GGA-PBEsol run on InAl2N3 (space group P-3m1) finished: cell volume per atom = 10 Å³ per atom